TlBi(AsO$_4$)$_2$ [I$\bar{4}$] by r2SCAN+rVV10 → unit-cell volume 289.4 Å³, number of atoms in the cell 24
Sr$_2$PdSe [R$\bar{3}$m] by PET-OMat-S (machine-learned potential) → unit-cell volume (hexagonal axes) 373.1 Å³, number of formula units Z 3
USi2 [I41/amd] by rVV10 → unit-cell volume 220.6 Å³, number of atoms in the cell 12
Zn$_2$SSe [P6$_3$mc] by PBE+D3(BJ) → unit-cell volume 167.6 Å³, number of formula units Z 2
scheelite-type NaReO$_4$ by optB86b-vdW → unit-cell volume (Z = 4) 333.6 Å³
PdCuPTe$_2$ [Cmc2$_1$] by r²SCAN → unit-cell volume (20 atoms) 438.1 Å³, volume per atom 21.90 Å³
Cu$_2$VTe$_3$ [P2$_1$/m] by r2SCAN+rVV10 → unit-cell volume (12 atoms) 284.4 Å³
rhombohedral Al$_4$C$_3$ [R$\bar{3}$m] by rev-vdW-DF2 → unit-cell volume (hexagonal axes, 21 atoms) 243.0 Å³
Ir2Cu3 [R-3m] by r²SCAN → unit-cell volume (hexagonal axes) 386.1 Å³, number of atoms in the cell 30
CdSc4P4Se [R3m] by GGA-PBEsol → unit-cell volume (hexagonal axes) 773.7 Å³, number of atoms in the cell 30, volume per atom 25.79 Å³
MgRuIrGe [F$\bar{4}$3m] by TM → unit-cell volume (Z = 4) 220.5 Å³
Mg$_3$LaY$_2$Ag$_3$ [Amm2] by vdW-DF2 → unit-cell volume (18 atoms) 466.3 Å³, volume per atom 25.90 Å³